First-principles data

formula; symmetry; system; measured; functional; result
apatite Ca5P3O12F; -; -; standard entropy 388 J/(mol K) (hexagonal); r²SCAN, harmonic; "upper bound over lower bound of the lowest forbidden phonon frequency range (DFT-r2SCAN, 1 if there is none) 1.1; vibrational zero-point energy at the r²SCAN level 81.5 meV/atom; r2SCAN phonon entropy S_ph(298 K) 386 J/(mol K)"
Ir6Ru2V; #12; -; -; r²SCAN; "hull distance 87 meV/atom; cohesive energy (E_coh) 6.85 eV/atom; electronic DOS g(E_F) 0.95 per eV per atom; band-structure Sommerfeld coefficient γ_band 20.07 mJ/(mol K²); theoretical density 18.67 g/cm³; spin-orbit-corrected formation energy per atom -0.193 eV/atom"
CaCuO2; P4/mmm; -; -; PBEsol+DMFT; electronic specific-heat coefficient γ 3.620 mJ/(mol K²)
CrInCuS4; #74; -; -; r²SCAN; "hull distance 69 meV/atom; cohesive energy (E_coh) 3.78 eV/atom; electronic DOS g(E_F) 0.45 per eV per atom; band-structure Sommerfeld coefficient γ_band 7.42 mJ/(mol K²); theoretical density 4.48 g/cm³"
ZnCd2STe2; I-4m2; -; -; PBEsol; "lowest optical phonon frequency at Γ (imaginary shown as negative) 36.81 cm^-1; mean linear expansion coefficient α at 300 K 6.058 ppm/K; Grüneisen coefficient at a temperature of 300 K 0.661; heat capacity C_p at 300 K 143.94 J/(mol K); absolute entropy at 298.15 K 250.62 J/(mol K)"
Ga2ZnCo9; #123; (001) plane strained biaxially by -3%; -; PBEsol+DMFT; electronic specific-heat coefficient γ 142.6 mJ/(mol K²)
InMgScLa; #216; -; -; r²SCAN; "hull distance 69 meV/atom; cohesive energy (E_coh) 3.37 eV/atom; electronic DOS g(E_F) 0.76 per eV per atom; band-structure Sommerfeld coefficient γ_band 7.16 mJ/(mol K²); theoretical density 5.03 g/cm³"
AgAl; -; -; -; r²SCAN; "volume change on formation from the elements -0.38 %; formation enthalpy -4.62 kJ/mol; energy above competing phases -4.62 kJ/mol"
Zn4MgCa2Ba; #166; -; -; r²SCAN; "hull distance 126 meV/atom; cohesive energy (E_coh) 1.86 eV/atom; electronic DOS g(E_F) 0.82 per eV per atom; band-structure Sommerfeld coefficient γ_band 15.52 mJ/(mol K²); theoretical density 3.92 g/cm³"
AlNb3B4; #47; -; -; r²SCAN; "hull distance 70 meV/atom; cohesive energy (E_coh) 6.65 eV/atom; electronic DOS g(E_F) 0.51 per eV per atom; band-structure Sommerfeld coefficient γ_band 9.52 mJ/(mol K²); theoretical density 6.59 g/cm³"
PtCo3Si4; R3; -; -; PET-OMAD-S (machine-learned potential); "lowest optical phonon frequency at Γ (imaginary shown as negative) 116.2 cm^-1; mean linear expansion coefficient α at 300 K 9.992 ppm/K; Grüneisen coefficient at a temperature of 300 K 2.107; heat capacity C_p at 300 K 178.16 J/(mol K); absolute entropy at 298.15 K 194.40 J/(mol K)"
ZnFeTa4; #124; -; -; r²SCAN; "hull distance 67 meV/atom; cohesive energy (E_coh) 6.34 eV/atom; electronic DOS g(E_F) 0.77 per eV per atom; band-structure Sommerfeld coefficient γ_band 10.92 mJ/(mol K²); theoretical density 14.43 g/cm³; spin-orbit-corrected formation energy per atom -0.026 eV/atom"
AlNb; #65; -; -; r²SCAN; "hull distance 49 meV/atom; cohesive energy (E_coh) 5.36 eV/atom; electronic DOS g(E_F) 0.41 per eV per atom; band-structure Sommerfeld coefficient γ_band 1.90 mJ/(mol K²); theoretical density 5.97 g/cm³"
Nb3VTe6; P6322; -; -; r²SCAN+rVV10; "hull distance 0.0 meV/atom; cohesive energy (E_coh) 4.62 eV/atom; electronic DOS g(E_F) 0.13 per eV per atom; band-structure Sommerfeld coefficient γ_band 3.0 mJ/(mol K²); theoretical density 7.37 g/cm³; spin-orbit-corrected formation energy per atom -0.588 eV/atom"
LaSc2ZrO; P4/mmm; -; -; r²SCAN; "hull distance 110 meV/atom; cohesive energy (E_coh) 5.28 eV/atom; electronic DOS g(E_F) 1.15 per eV per atom; band-structure Sommerfeld coefficient γ_band 13.50 mJ/(mol K²); theoretical density 5.42 g/cm³"
CuMnLa2As2O2; #115; -; -; r²SCAN; "C_V,m at 50 K 56.0 J/(mol K); C_V,m at 100 K 115.2 J/(mol K); C_V,m at 200 K 164.8 J/(mol K); C_V,m at 298 K 181.6 J/(mol K); C_V,m at 600 K 194.4 J/(mol K); C_V,m at 1000 K 197.6 J/(mol K)"